{"formula": "tetragonal Cs4KI5", "sg": "I4/mmm", "xc": "r2SCAN+rVV10", "calculated direct gap E_g,dir with spin-orbit coupling included [eV]": 4.07}